compound & space group & method & result \\
\hline
TaNbPt$_8$ & Cmmm & HSE06 & unit cell volume 310.7 Å³; number of formula units Z 2 \\
Cs$_2$KRbAg$_2$P$_2$ & Pm & PBEsol & conventional cell volume (8 atoms) 248.6 Å³; volume per atom 31.07 Å³ \\
fluorite-type nickel disilicide & - & PBE & volume of the conventional unit cell 163.2 Å³; number of atoms in the cell 12 \\
Sn$_3$Ge$_5$ & P-43m & LDA & unit-cell volume (8 atoms) 214.0 Å³ \\
NbAlN$_2$ & P3m1 & rVV10 & volume of the conventional unit cell (4 atoms) 49.55 Å³ \\
ZrNb$_3$C$_2$P$_2$ & P3m1 & PBEsol & unit cell volume (Z = 1) 110.1 Å³ \\
BaCaZr$_2$O$_6$ & P4/mmm & rigid-ion Morse (force field) & unit cell volume 143.9 Å³; number of formula units Z 1 \\
SrCoSi & P4/nmm & r2SCAN & cell volume V 137.1 Å³; number of atoms in the cell 6 \\